First-principles data

compound; symmetry; case; functional; result
PbHS; P2₁/c, No. 14; -; r2SCAN+rVV10; "E above hull 63 meV/atom; atomisation energy per atom 3.22 eV/atom; theoretical density 5.61 g/cm3; DFT+SOC formation energy -0.315 eV/atom"
IrPd₅Zn₆; Cmmm, No. 65; -; DFT (r2SCAN); "ε1 at 633 nm -3.8; ε2 at 633 nm 14"
Sc₆AlN₇; R3̄, No. 148; C_N (next to 6 Sc), 1/14 substitution; MACE-MPA-0+D3(BJ) (machine-learned potential); substitution energy 3.79 eV
cubic NaCl(100)/cubic Cu₃NbS₄(100); -; -; r2SCAN+rVV10 with HSE06 band edges; "hole barrier from the film into the substrate -2.41 eV; electron barrier from the substrate into the film 1.70 eV"